Computed values

Formula, Space group, Case, Functional, Remark, Result, experiment
Sr2YPdO6, Fm-3m, -, HSE, -, theoretical electronic band gap 0.00 eV, -
La3MoO7, Pmn21, -, r2SCAN+U shifted to the HSE06 gap, -, "real part of the refractive index for E ∥ a at 589 nm 2.30; refractive index n along [010] at λ = 589 nm 1.18; n (E ∥ c, λ = 589 nm) 2.24", -
Ti2Bi3Sb, Fmm2, -, r²SCAN, -, density of states at the Fermi energy 0.29 per eV per atom, -
C4H10BClN2O, P-1, -, r2SCAN+rVV10, -, energy above the convex hull 453 meV/atom; E_coh 4.08 eV per atom; density 1.37 g/cm3, -
ZnZrF6, Fm-3m, holes, r2SCAN + spin-orbit coupling, -, maximum power factor per unit relaxation time (PF/τ) at 300 K 57 ×10¹⁰ W/(m K² s); maximum power factor per unit relaxation time (PF/τ) at 600 K 83 ×10¹⁰ W/(m K² s); maximum power factor per unit relaxation time (PF/τ) at 900 K 92 ×10¹⁰ W/(m K² s), -
SrLaAuZn, F-43m, -, r²SCAN, -, number of electrons in occupied 5d states per La atom 2.7; mean energy of the filled lanthanum 5d states measured from the Fermi level -1.83 eV; number of electrons in occupied 4f states per La atom 0.2; mean energy of the filled lanthanum 4f states measured from the Fermi level -1.41 eV; number of electrons in occupied 5d states per Au atom 9.7; mean energy of the filled gold 5d states measured from the Fermi level -4.60 eV, -
Zr4PtCu, I422, -, HSE, -, minimum optical phonon frequency ω_min at the Γ point (imaginary modes negative) 102.6 cm-1, -
Sr3B6O11F2, P21, -, r²SCAN, -, hydrostatic pressure coefficient of the energy gap 78.9 meV/GPa; theoretical V(dE_g/dV) -6.92 eV; theoretical a_V (lowest direct gap) -6.92 eV; bulk modulus −V(∂P/∂V) 87.7 GPa, -
silver aluminum selenide (101) [I-42d] grown on cadmium tin phosphide (101) [I-42d], -, -, HSE, this method missed its lab check, band offset VBM(film) − VBM(substrate) -0.36 eV; band offset CBM(film) − CBM(substrate) 0.75 eV, -
orthorhombic Er5Si4, -, -, r²SCAN, -, number of electrons in occupied 5d states per Er atom 2.1; mean energy of the filled erbium 5d states measured from the Fermi level -2.34 eV; number of electrons in occupied 3p states per Si atom 3.1; mean energy of the filled silicon 3p states measured from the Fermi level -2.63 eV, -
CaCu2O3, Pmmn, -, r²SCAN, -, ω_max 675 cm-1; maximum longitudinal phonon frequency at the Gamma point 675 cm-1; arithmetic mean of the phonon frequencies 306 cm-1; Θ_D from the first moment of the phonon DOS 587 K; largest gap in the phonon spectrum 0 cm-1; ZPVE 56.9 meV/atom, -
Ba2ThHfO6, I4/m, -, r²SCAN, -, m_h (∥ ab) 1.0 m₀; hole effective mass along the c axis 2.4 m₀, -
CrPd4, I4/m, -, r²SCAN, not the ground state, aggregate shear-wave velocity V_S 2.065 km s⁻¹; Debye temperature from elastic wave velocities 282.3 K, -
HfZr3CN3, Pm-3m, -, r²SCAN, -, a 4.602 Å, -
Ni2Se3S, C2/m, "sheet, 2 layers", r2SCAN+D3(BJ), -, energy of cleavage 0.61 J/m2, -
Hg2SnS2Te, I4/mmm, at 1.5 GPa, LAK, -, D(E) averaged from about 0.2 eV below to about 0.2 eV above E_F 0.248 states/eV per atom, -
C3H2AgN3O2, P21/c, -, HSE, -, theoretical direct gap E_g^dir 2.75 eV; bandgap calculated with spin–orbit coupling (SOC) 2.72 eV, -
ZrCuSn, Pnma, -, r²SCAN, -, average interband contribution to Im(ε) in the 800–2500 nm range 25, -
Cu4Au4Al3, I4/mmm, -, r²SCAN, -, incompressibility 150 GPa, -
Mg5Pd, Pmma, -, r²SCAN, -, ρλ along the worst axis 14.4 ×10⁻¹⁶ Ω m², -
Er5Al, C2/m, -, r2SCAN+rVV10, -, incompressibility 48 GPa, -
Rb4La3YS8, R-3m, at 600 K, r2SCAN+rVV10, -, lattice thermal conductivity along the a axis 1.5 W/(m·K); κ_ph ∥ b 1.5 W/(m·K); κ_lat (c axis) 1.2 W/(m·K), -
CaIn(OH)S2, R-3m, -, an optimally tuned hybrid with spin-orbit coupling, -, theoretical electronic band gap 3.40 eV, -
copper thiochromite (CuCr2S4), Fd-3m, "double counting: fixed, kelvin: 600", "PBEsol+DMFT at 600 K with a fixed double counting, paramagnetic", -, "energy gap from paramagnetic DMFT 0.0 eV; DMFT long-time local moment along one axis in the paramagnetic state, maximum over sites 3.00 μ_B; largest equal-time local moment ⟨m_z²⟩^(1/2) from dynamical mean-field theory (DMFT) 3.24 μ_B", "CuCr2S4 (spinel, Fd-3m): band gap 0 eV (metallic, no gap)"